Computed values

According to r²SCAN, vacancy-ordered double perovskite rubidium hexabromostannate (+1.5% isotropic strain within the (001) plane) has an energy relative to the unstrained structure of 0.762 meV atom⁻¹ and an average in-plane stress (σ_xx + σ_yy)/2 (tensile > 0) of 0.251 GPa.
According to MACE-MPA-0 (machine-learned potential), gamma-silicon nitride in No. 227 (-1.5% isotropic strain within the (111) plane) has an energy relative to the unstrained structure of 10.48 meV atom⁻¹ and an average in-plane stress (σ_xx + σ_yy)/2 (tensile > 0) of -13.34 GPa.
At the r2SCAN+rVV10 level, Ti6SeO5 in No. 189 (+2% (10-10) biaxial strain, out-of-plane dimension fixed) shows an energy relative to the unstrained structure of 13.81 meV atom⁻¹ and an average in-plane stress (σ_xx + σ_yy)/2 (tensile > 0) of 9.777 GPa.
At the Stillinger-Weber (force field) level, Zn3SSeTe in No. 8 (+1.12% shear deformation between [001] and [010]) shows an energy relative to the unstrained structure of 0.373 meV atom⁻¹ and a shear stress of 0.453 GPa.